crystal  space group  method  result
ordered In0.8Al0.2P0.8Sb0.2  R3m  r2SCAN meta-GGA  unit cell volume (hexagonal axes, 30 atoms) 793.0 Å³
TaCuPt6  P4/mmm  SevenNet-0 (machine-learned potential)  unit cell volume 123.7 Å³; number of formula units Z 1
CaLa2GeCl4  P-3m1  r2SCAN+rVV10  unit cell volume 233.4 Å³; number of formula units Z 1
3C-Ag  -  DFT (PBEsol)  cell volume (4 atoms) 66.66 Å³; volume per atom 16.66 Å³
Mg3S2Se  Cm  vdW-DF2  unit cell volume 611.2 Å³; number of formula units Z 4
Rh2WO6  P42/mnm  HSE06 hybrid DFT  cell volume V 191.9 Å³; number of formula units Z 2
BaCu2O2  I41/amd  PET-MAD-S 1.6 (machine-learned potential)  volume of the unit cell 329.2 Å³; number of atoms in the cell 20
CdZn  Fd-3m  PET-OMat-S (machine-learned potential)  cell volume 312.1 Å³; number of formula units Z 8